r2SCAN+D4 predicts that GeTe (Cmcm, orthorhombic) has an interlayer sliding barrier of 5.87 meV Å⁻² and an interlayer sliding barrier (at the harder gap if there are two) of 5.87 meV Å⁻².
optB86b-vdW gives TiS3 (P2_1/m, monoclinic) an interlayer sliding barrier of 2.00 meV Å⁻² and an interlayer sliding barrier (at the harder gap if there are two) of 2.00 meV Å⁻².
r2SCAN+rVV10 predicts that V2O5H2 (C2/m, monoclinic) has an interlayer sliding barrier of 20.08 meV Å⁻² and an interlayer sliding barrier (at the harder gap if there are two) of 20.08 meV Å⁻².
rev-vdW-DF2 predicts that Bi2SeS2 (P321, trigonal) has an interlayer sliding barrier of 0.54 meV Å⁻² and an interlayer sliding barrier (at the harder gap if there are two) of 0.64 meV Å⁻².
r2SCAN+rVV10 gives TaHSe2 (R3m, rhombohedral) an interlayer sliding barrier of 1.48 meV Å⁻² and an interlayer sliding barrier (at the harder gap if there are two) of 1.48 meV Å⁻².
vdW-DF-cx predicts that TaSe2 (P63/mmc) has an interlayer sliding barrier of 3.02 meV Å⁻² and an interlayer sliding barrier (at the harder gap if there are two) of 3.02 meV Å⁻².
r2SCAN+rVV10 gives Nb4PdCo2S12 (C2/m, monoclinic) an interlayer sliding barrier of 4.62 meV Å⁻² and an interlayer sliding barrier (at the harder gap if there are two) of 4.62 meV Å⁻².
r2SCAN+rVV10 predicts that Ir4Pt2BaTlCsB7N7Te12 (P3, trigonal) has an interlayer sliding barrier of 0.52 meV Å⁻².
r2SCAN+rVV10 predicts that UBr3F (C2/m, monoclinic) has an interlayer sliding barrier of 5.79 meV Å⁻² and an interlayer sliding barrier (at the harder gap if there are two) of 5.79 meV Å⁻².
optB86b-vdW gives BSF (P3c1, trigonal) an interlayer sliding barrier of 0.13 meV Å⁻² and an interlayer sliding barrier (at the harder gap if there are two) of 0.13 meV Å⁻².
r2SCAN+rVV10 predicts that Sr2Bi2Se5 (P-3m1) has an interlayer sliding barrier of 2.85 meV Å⁻².